Computed values

Mg$_{3}$Al$_{14}$O$_{24}$ (space group Cm), Al vacancy defect, site 4b at 0.0 0.25 0.38; r²SCAN with HSE06 band edges; number of unpaired spins in charge state -2: 1; number of unpaired spins in charge state -3: 0.00
low-temperature libethenite (copper hydroxide phosphate), at 300 K; r2SCAN meta-GGA; lattice thermal conductivity κ$_{L}$ of an individual 100 nm crystallite along the a axis: 1.1 W/(m K); κ$_{L}$ along c in a single 100 nm grain: 1.3 W/(m K)
ZnI2 (space group P1); r²SCAN+rVV10; mean atomic volume: 36.0 Å³/atom
cesium hexaiodostannate double perovskite; HSE06 + SOC; σ/τ (undoped, 600 K): 0.0090 ×10¹⁸ per Ω m s; σ/τ (undoped, 900 K): 0.13 ×10¹⁸ per Ω m s